[r2SCAN] PdPtAgZn (space group P4mm), (100)-oriented surface, a half layer of PdPt termination above AgZn: γ_surf = 1.58 J/m2
[PBEsol] Ga3Al5PAs7 (space group R3m): CBM effective mass = 0.08 m_e
[r2SCAN+rVV10] SnGeAsP (space group P3m1): 5s-projected electron count per Sn site in the occupied bands = 1.3, tin 5s band centre (filled states only, Fermi level at zero) = -8.41 eV, 5p-projected electron count per Sn site in the occupied bands = 2.3, 4s-projected electron count per Ge site in the occupied bands = 1.7, germanium 4s band centre (filled states only, Fermi level at zero) = -7.72 eV, 4p-projected electron count per Ge site in the occupied bands = 2.3
[r2SCAN+rVV10] Ga4BiAs3 (space group P-43m): ΔH_f = -0.27 eV per atom
[r2SCAN] PtSi3P2 (space group P1): K/G = 1.47, speed of sound (longitudinal) = 6.81 km s⁻¹, sound velocity v_T (shear mode) = 4.07 km s⁻¹, v_m = 4.51 km s⁻¹, Debye temp. = 520 K, minimum lattice contribution to the thermal conductivity = 1.3 W m-1 K-1
[r2SCAN+rVV10] Ba3Se2S (space group Immm): maximum phonon wavenumber = 223 cm^-1, highest zone-center longitudinal optical phonon frequency = 223 cm^-1, DOS-weighted average phonon frequency ω_av = 109 cm^-1, first-moment Debye temperature = 209 K, largest frequency gap in the phonon band structure = 0 cm^-1, vibrational energy at 0 K = 20.3 meV per atom
[r2SCAN] Zr3PdZn2 (space group P4mm): 4d-projected electron count per Zr site in the occupied bands = 3.2, zirconium 4d band centre (filled states only, Fermi level at zero) = -1.66 eV, 4d-projected electron count per Pd site in the occupied bands = 9.3, palladium 4d band centre (filled states only, Fermi level at zero) = -3.58 eV, 3d-projected electron count per Zn site in the occupied bands = 9.9, zinc 3d band centre (filled states only, Fermi level at zero) = -7.33 eV
[r2SCAN] MgAlB14 (space group Imma): stiffness matrix element C44 = 156 GPa, stiffness matrix element C55 = 242 GPa, stiffness matrix element C66 = 183 GPa
[r2SCAN + SOC] Y2Hf2O5S2 (space group I4/mmm), free holes: absolute Seebeck coefficient S(T = 600 K) at doping level N = 1e+18 cm⁻³ = 614 μV K⁻¹, absolute Seebeck coefficient S(T = 600 K) at doping level N = 1e+19 cm⁻³ = 417 μV K⁻¹, absolute Seebeck coefficient S(T = 600 K) at doping level N = 1e+20 cm⁻³ = 226 μV K⁻¹, absolute Seebeck coefficient S(T = 600 K) at doping level N = 1e+21 cm⁻³ = 62 μV K⁻¹
[r2SCAN] Nb5Bi (space group Cmmm), (110) surface, ending in half a plane of Bi over Nb: outward relaxation of surface Bi atoms relative to the slab center = 0.04 Å
[r2SCAN+U] Ca5VO6 (space group C2/m): mean local plus induced spin moment per V atom = 3 μB
[HSE06] CaBiUO2 (space group I4mm): calculated band-gap energy = 0.00 eV
[r2SCAN] VW7 (space group P4/mmm): reflectivity (450 nm) = 52 %, reflectivity (550 nm) = 54 %, reflectivity (633 nm) = 58 %, reflectivity (650 nm) = 59 %
[r2SCAN] K2B12F12·2H2O (space group P21/c): ΔE_hull = 214 meV per atom, crystal binding energy relative to isolated atoms = 5.00 eV per atom, ρ = 2.13 g/cc
[optB88-vdW] Lu5Ge3 (space group P63/mcm): unit cell dimension a = 8.250 Å, cell parameter along the c axis = 6.185 Å [experimental value: a = 8.24, c = 6.17 Å (hexagonal)]
[r2SCAN+U] In2MoSbO8 (space group Cmmm): hole mass parallel to the c-axis = 1.1 m_e, effective mass of holes in the a direction = 1.6 m_e, effective mass of holes in the b direction = 4.7 m_e
[PBEsol] RuCo2Ni2 (space group R-3m), biaxial ε_∥ = +0.8%, (0001) plane: density of electronic states g(E) within roughly 0.2 eV on either side of the Fermi level = 1.234 states/eV per atom, spin polarisation of the electronic states near the Fermi level = -36.03 %, largest local spin magnetic moment μ_spin = 1.716 μB, E_strained − E_unstrained = 2.359 meV per atom, average in-plane stress (tensile positive) = 4.068 GPa
[r2SCAN] Na2Mg2NiH6 (space group Pnma): effective mass of holes in the b direction = 0.44 m_e, hole mass parallel to the c-axis = 23 m_e
[HSE06] Zn3Ni36FeO40 (space group P-1): ΔH_f = -1.47 eV per atom
[r2SCAN + SOC] 6H-SrMnO3: MAE per unit volume = -0.12 MJ/m³, magnetic anisotropy energy (MAE) = -0.044 meV per magnetic atom
[r2SCAN] double perovskite Sr2MgMoO6 (space group I4/m): centroid of the Sr-projected phonon DOS = 124 cm^-1, centroid of the Mg-projected phonon DOS = 347 cm^-1, centroid of the Mo-projected phonon DOS = 274 cm^-1, centroid of the O-projected phonon DOS = 411 cm^-1
[r2SCAN] BaLa2MnS5 (space group I4/mcm): rms vibrational amplitude of barium along a single axis at T = 298 K = 0.116 Å, rms vibrational amplitude of lanthanum along a single axis at T = 298 K = 0.089 Å, rms vibrational amplitude of manganese along a single axis at T = 298 K = 0.095 Å, rms vibrational amplitude of sulfur along a single axis at T = 298 K = 0.108 Å
[r2SCAN] ReO3-type WO3: modulus of rigidity (G) = 138 GPa, modulus of elasticity in tension = 351 GPa, Poisson's coefficient ν = 0.27, ρ = 7.04 g/cc, bulk modulus = 256 GPa, A_U = 2.8 [experimental value: WO3 (P21/c): density = 7.27 g/cm³ (X-ray density), bulk modulus = 27 GPa]
[r2SCAN] PtInSb (space group F-43m): ρ = 10.55 g/cc, crystal binding energy relative to isolated atoms = 4.00 eV per atom, N(E_F) = 0.297 per eV per atom
[r2SCAN] CoPd (space group Cmcm), (010)-oriented surface: work function = 4.54 eV
[r2SCAN] Mg6Ag10Zn (space group P-31m): Mg-site V_zz = 0.60 ×10²¹ V/m², η_Q(Mg) = 0.02, Mg quadrupolar coupling constant C_Q (absolute value) = 2.88 MHz, highest ν_NQR(Mg) = 0.864 MHz, Zn-site V_zz = 3.06 ×10²¹ V/m², η_Q(Zn) = 0.00
[PBEsol] SnSiGe2 (space group P3m1): lowest optical phonon frequency at Γ (imaginary shown as negative) = 33.29 cm^-1
[HSE06 with spin-orbit coupling where it matters, over all directions] MoOF3 (space group Cmcm) (remark: without spin-orbit coupling): CBM effective mass = 0.50 m_e
[r2SCAN+rVV10] Ba4PbS5 (space group I4): mean Bader charge on barium atoms = 1.46 e, mean Bader charge on lead atoms = 1.00 e, mean Bader charge on sulfur atoms = -1.37 e
[r2SCAN+rVV10] 1T-TiTe2 (space group P-3m1), at 300 K: v_median of heat carriers along the axis of largest κ = 1.7 km s⁻¹, median relaxation time of heat-carrying phonons along the highest-κ direction = 18 ps
[r2SCAN] Zr5PdIn4 (space group P4/mmm): Pd-site V_zz = -1.09 ×10²¹ V/m², η_Q(Pd) = 0.00, Pd quadrupolar coupling constant C_Q (absolute value) = 17.3 MHz, highest ν_NQR(Pd) = 5.20 MHz
[r2SCAN] Cs2CdF4 (space group I4/mmm): m* of holes parallel to the (001) plane = 1.7 m_e